Computed values

crystal, symmetry, case, method, remark, result
magnesium mercury oxide MgHg3O4, Cmmm, -, PBEsol, -, atomic volume 13.3 Å3/atom
Cr(N2H5)2(SO4)2, P-1, -, r2SCAN+rVV10, -, elastic stiffness C44 11.4 GPa; elastic stiffness C55 16.4 GPa; elastic stiffness C66 36.9 GPa; elastic stiffness C14 -2.2 GPa; elastic stiffness C15 -1.4 GPa; elastic stiffness C16 -10.3 GPa
Li2MgCl2Br2, Cmmm, -, DD-RSH-CAM, -, computed Eg (direct) 7.787 eV
Ba2CaS2I2, I4/mmm, -, r2SCAN+rVV10, -, NN Ca–S separation 2.64 angstrom; NN Ca–I separation 3.21 angstrom; NN Ba–S separation 3.27 angstrom
Hf-Zr-Zn compound Hf4ZrZn5, P4/mmm, -, r2SCAN, -, Hf 5d partial density of states at the Fermi level per eV per Hf atom 0.33; Zr 4d partial density of states at the Fermi level per eV per Zr atom 0.33; Zn 3d partial density of states at the Fermi level per eV per Zn atom 0.006
wurtzite-derived Zn3MoN4, -, "tungsten-on-molybdenum substitution, 1 in 4", r2SCAN, -, a 6.503 angstrom; b-axis length 5.625 angstrom; lattice parameter c 5.299 angstrom; average of the 4 shortest interatomic distances from the doping site 1.871 angstrom; relative change in mean atomic volume 0.172 %
WFe2 Laves phase, -, -, r2SCAN, -, Bader volume averaged over W sites 16.4 Å^3; Bader volume averaged over Fe sites 11.2 Å^3
rubidium indium bismuth iodide Rb2InBiI6, R3, at 3 GPa, DSH, -, computed band gap Eg 1.72 eV
yttrium rhodium germanide YRhGe3, Pmn21, -, r2SCAN, -, electric field gradient Vzz at Y -5.85 ×10²¹ V/m²; asymmetry parameter η of the Y EFG tensor 0.73; electric field gradient Vzz at Rh -3.58 ×10²¹ V/m²; asymmetry parameter η of the Rh EFG tensor 0.65
Ra, Im-3m, -, r2SCAN, "metallic, and in good metals electrons carry most of the heat", bulk/shear modulus ratio 1.47; longitudinal wave velocity 1.66 km/s; transverse sound velocity 0.99 km/s; mean sound velocity vm 1.10 km/s; Debye characteristic temperature 78 K; minimum lattice contribution to the thermal conductivity 0.12 W/m·K
praseodymium cobalt silicide PrCoSi, P4/nmm, -, r2SCAN, -, atomic volume 19.4 Å3/atom
sodium uranium iodide Na2UI6, R-3, -, r2SCAN+rVV10, -, "conduction-band density-of-states effective mass 13 m0; CB effective density of states at 300 K 1.2e+21 per cm³; energy separation to the next conduction band of the same spin 0.00 eV; effective hole mass 11 m0; m*_DOS,h 8.0 m0; hole effective density of states (Nv) at 300 K 5.7e+20 per cm³"